We ran r²SCAN with HSE06 band edges on Cu vacancy in YCuSe2 in C2/m (in the growth that favours it most) and found that its formation energy with Fermi level at valence band top (charge 0) is 0.81 eV and its formation energy with Fermi level at valence band top (charge -1) is 0.85 eV.

When rhombohedral Ba3Dy4O9 in R32, rhombohedral is calculated with r²SCAN, the electrons per atom (filled shells, Ba 5p) is 5.9, the band centre from the valence band top (filled shells, Ba 5p) is -10.96 eV, the electrons per atom (filled shells, Dy 5d) is 1.3, the band centre from the valence band top (filled shells, Dy 5d) is -1.88 eV, the electrons per atom (filled shells, O 2p) is 5.1 and the band centre from the valence band top (filled shells, O 2p) is -1.24 eV.

When Sr2IrSn8 in P4/mmm is calculated with r²SCAN, the field gradient Vzz (Sr) is 1.47 ×10²¹ V/m², the field gradient's asymmetry (Sr) is 0.00, the quadrupole coupling size (Sr) is 10.8 MHz and the highest NQR line (Sr) is 1.80 MHz.

We ran r²SCAN on orthorhombic Co3Rh3Pt2 in Pmmm, orthorhombic and found that its sizes of spin moments (with spin-orbit coupling, Co) is 2.20 μB, its sizes of spin moments (with spin-orbit coupling, Pt) is 0.32 μB and its net spin moment (with spin-orbit coupling) is 9.16 μB per formula unit.

We ran r²SCAN with HSE06 band edges on N vacancy in Ta3N5 in Cmcm (site 8f at 0 0.05 0.12, in equilibrium with the phases into which the crystal would decompose) (remark: further charges may be stable) and found that its formation energy with Fermi level at valence band top (charge +3) is -3.36 eV, its formation energy with Fermi level at valence band top (charge +2) is -1.53 eV and its formation energy with Fermi level at valence band top (charge +1) is 0.29 eV.

We ran r²SCAN+rVV10 on monoclinic C12H12CuN2O6S in C2/c, monoclinic and found that its volume is 9.6 Å³/atom.

When trigonal K3PuV2O8 in P-3m1, trigonal is calculated with r²SCAN shifted to the HSE06 gap, the refractive index at long wavelengths is 1.98, the electronic permittivity is 3.91, the refractive index at 589 nm is 2.20, the birefringence at long wavelengths is 0.011, the birefringence at 589 nm is 0.177 and the onset of direct absorption at 1 per μm is 2.30 eV.

We ran HSE06 + SOC on conduction electrons in triclinic CdC7H2O6·3H2O in P1, triclinic (remark: The electrons are so heavy that they may hop rather than move in bands, which the calculation assumes) and found that its Seebeck coefficient at 900 K (doping 1e+18 per cm³) is -785 μV/K, its Seebeck coefficient at 900 K (doping 1e+19 per cm³) is -587 μV/K, its Seebeck coefficient at 900 K (doping 1e+20 per cm³) is -388 μV/K and its Seebeck coefficient at 900 K (doping 1e+21 per cm³) is -184 μV/K.

We ran r²SCAN+rVV10 on monoclinic Ba2(CN2)Cl2 in C2/m, monoclinic (remark: without LO-TO splitting) and found that its highest zone-center phonon is 2013 cm-1.

We ran GGA-PBEsol on ScSnTe in P4/nmm (at 2 GPa) and found that its theoretical band gap is 0.00 eV.

We ran r²SCAN on orthorhombic CaMg3O4 in Cmmm, orthorhombic and found that its rms displacement along one axis at 0 K (Ca) is 0.041 Å, its rms displacement along one axis at 0 K (Mg) is 0.050 Å and its rms displacement along one axis at 0 K (O) is 0.054 Å.

We ran HSE06+D3(BJ) on trigonal SbSe in P-3m1, trigonal (fixed SbS cell) and found that its lowest optical phonon at the zone centre (negative if imaginary) is 30.84 cm⁻¹.